First-principles data

| crystal | symmetry | system | method | remark | result |
|---|---|---|---|---|---|
| IrLa<sub>2</sub>Sr | R-3m | - | DFT-r2SCAN | - | net spin moment (with spin-orbit coupling) 0.11 μB per formula unit |
| CrS<sub>4</sub>Te | P2/m | - | r2SCAN+rVV10 | - | mean phonon frequency 219 cm-1; Debye temperature of the mean phonon frequency 421 K; widest phonon gap 0 cm-1; zero point energy 40.8 meV/atom; isochoric specific heat at 298 K 0.439 J/(g K) |
| HfNiZr | Cm | - | DFT-r2SCAN | - | colour CIELAB (L*) 80; colour CIELAB (a*) 1; colour CIELAB (b*) 2; colour CIELAB (C*) 3 |
| hexagonal MoTe<sub>2</sub>(0001)/HfS<sub>2</sub>(0001) heterostructure | - | - | r2SCAN+rVV10 with HSE06 band edges | - | valence offset (film less substrate) 1.10 eV; conduction offset (film less substrate) 0.46 eV |
| As<sub>3</sub>In<sub>7</sub>P<sub>2</sub>Sb<sub>2</sub> | R3m | -2.25% [1-100] uniaxial strain | PET-OMat-S (machine-learned potential) | - | lowest optical phonon at the zone centre (negative if imaginary) 21.76 cm⁻¹ |
| Ag<sub>2</sub>BGaS<sub>4</sub> | I-4 | - | r2SCAN+rVV10 | - | calculated smallest direct gap 2.286 eV |
| Al<sub>2</sub>Co<sub>3</sub>Mo (100) surface | P4/mmm | terminated by 3 Co, with MoAl<sub>2</sub> beneath | DFT-r2SCAN | - | work function 4.36 eV |
| full-Heusler Ni<sub>2</sub>ScSn | - | Va<sub>Sn</sub><sup>0</sup>, Sn-rich conditions | DFT-r2SCAN | ends as Ni on Sn's site beside a vacancy of Ni | unrelaxed formation energy 3.57 eV; change of net moment 0.0 μB |
| Mg<sub>2</sub>S<sub>4</sub>Sn | Pnma | Mg<sub>Sn</sub>, in the growth limit that most favours this defect | r2SCAN with HSE06 band edges | further charges may be stable | formation energy with Fermi level at valence band top (charge +3) 0.30 eV; formation energy with Fermi level at valence band top (charge +2) 0.35 eV; formation energy with Fermi level at valence band top (charge +1) 1.75 eV; formation energy with Fermi level at valence band top (charge 0) 2.56 eV; formation energy with Fermi level at valence band top (charge -1) 3.55 eV; formation energy with Fermi level at valence band top (charge -2) 4.92 eV |
| C12H14N2NiO4 | C2/c | (10-1) surface, ending in half a plane of H over 0.5 H (out of C2H), half a plane of H, half a plane of N, half a plane of C, half a plane of CH, half a plane of H, half a plane of H, H, H, half a plane of CH, half a plane of C, half a plane of N, half a plane of H, C2H0.5 (out of C2H), O, half a plane of H and O, from the bulk band edges | DFT-HSE06 | - | surface ionization energy 6.50 eV |
| Cu5GaSi | Cmcm | - | DFT-r2SCAN | - | mean Bader charge (Cu) -0.06 e; mean Bader charge (Ga) 0.24 e; mean Bader charge (Si) 0.07 e |
| CuGa<sub>2</sub>Sr | Cmcm | - | DFT-r2SCAN | - | colour CIELAB (L*) 74; colour CIELAB (a*) 2; colour CIELAB (b*) -2; colour CIELAB (C*) 3 |